Simulation summary

CaTa4O11 (P6322) / DFT-r2SCAN / temperature coefficient of the band gap at 300 K: -0.63 meV/K / zero-point renormalisation (ZPR) of E$_g$: -596 meV / ΔE$_g$ at 300 K relative to the static-lattice gap: -702 meV / E$_g$(300 K) − E$_g$(0 K): -106 meV / average electronic contribution to the dielectric constant: 4.70
NbTa$_3$Li$_4$O$_{12}$ (R3) / DFT-r2SCAN / lattice dilation term of the bandgap temperature coefficient at 300 K: -0.10 meV/K / lattice expansion contribution to the zero-point renormalization of the band gap: -31 meV / lattice-expansion term of the band-gap renormalisation at 300 K: -47 meV
Bi$_4$RuI$_2$ (I4/m) / DFT-r2SCAN / explicit (electron-phonon) part of the temperature derivative of the energy gap at 300 K: -0.72 meV/K / band gap ZPR at fixed lattice parameters: -92 meV / constant-volume vibrational band-gap renormalisation at 300 K: -268 meV
6H-zinc monosulfide (P6$_3$mc) / DFT-r2SCAN / explicit (electron-phonon) part of the temperature derivative of the energy gap at 300 K: -0.41 meV/K / band gap ZPR at fixed lattice parameters: -105 meV / constant-volume vibrational band-gap renormalisation at 300 K: -190 meV
BaSi6N8 (Imm2) / DFT-r2SCAN / lattice dilation term of the bandgap temperature coefficient at 300 K: 0.01 meV/K / lattice expansion contribution to the zero-point renormalization of the band gap: -3 meV / lattice-expansion term of the band-gap renormalisation at 300 K: 0.00 meV